According to r2SCAN meta-GGA, FePt$_2$Ni [P3m1, No. 156] has a volume of the conventional unit cell of 54.53 Å³ and a number of formula units Z of 1.
According to r2SCAN meta-GGA, Y$_2$Zn$_8$InGa [Immm, No. 71] has a volume of the conventional unit cell of 422.5 Å³ and a number of formula units Z of 2.
According to PET-OMat-S (machine-learned potential), Hf$_2$TiN [Immm, No. 71] has a volume of the conventional unit cell (Z = 2) of 130.8 Å³ and a volume per atom of 16.35 Å³.
At the rev-vdW-DF2 level, Sc4Se3Te3 [C2/m] shows a volume of the conventional unit cell (20 atoms) of 532.5 Å³.
At the DFT (PBE) level, Pt$_2$Pb [Fd$\bar{3}$m, No. 227] shows a volume of the conventional unit cell of 470.4 Å³ and a number of formula units Z of 8.
According to r2SCAN meta-GGA, Ba$_2$ScIrO$_6$ [Fm$\bar{3}$m, No. 225] has a volume of the conventional unit cell of 540.4 Å³ and a number of atoms in the cell of 40.
At the HSE06 hybrid DFT level, Na$_2$CuTaSe$_4$ [Fddd, No. 70] shows a volume of the conventional unit cell of 1738 Å³ and a number of formula units Z of 8.
At the LAK level, AlGe$_2$Sb [I$\bar{4}$2d, No. 122] shows a volume of the conventional unit cell of 444.9 Å³ and a number of formula units Z of 4.
At the r²SCAN+rVV10 level, Ta$_3$Al [Pm$\bar{3}$n, No. 223] shows a volume of the conventional unit cell of 138.0 Å³ and a number of formula units Z of 2.
At the DFT (PBEsol) level, Pb$_2$ZnTcO$_6$ [I4/m, No. 87] shows a volume of the conventional unit cell (Z = 2) of 245.9 Å³.
At the r²SCAN+rVV10 level, YTeF [P$\bar{6}$m2, No. 187] shows a volume of the conventional unit cell (3 atoms) of 62.58 Å³.
At the r2SCAN meta-GGA level, Sc2Re2BC2 [P1] shows a volume of the conventional unit cell of 182.7 Å³ and a number of formula units Z of 2.